Q: What does DFT (r2SCAN) give for hcp Re (P6₃/mmc)?
A: The constant-volume heat capacity (Cv, 50 K) is 8.7 J/(mol K), the constant-volume heat capacity (Cv, 100 K) is 18.2 J/(mol K), the constant-volume heat capacity (Cv, 200 K) is 22.9 J/(mol K), the constant-volume heat capacity (Cv, 298 K) is 24.0 J/(mol K), the constant-volume heat capacity (Cv, 600 K) is 24.7 J/(mol K) and the constant-volume heat capacity (Cv, 1000 K) is 24.9 J/(mol K).
Measurements on it find a heat capacity of 25.4 J/(mol K) (hcp, 298 K).

Q: What does DFT (r2SCAN) give for OSeZr (P2₁3)?
A: The constant-volume heat capacity (Cv, 50 K) is 12.0 J/(mol K), the constant-volume heat capacity (Cv, 100 K) is 33.6 J/(mol K), the constant-volume heat capacity (Cv, 200 K) is 55.8 J/(mol K), the constant-volume heat capacity (Cv, 298 K) is 64.5 J/(mol K), the constant-volume heat capacity (Cv, 600 K) is 72.0 J/(mol K) and the constant-volume heat capacity (Cv, 1000 K) is 73.8 J/(mol K).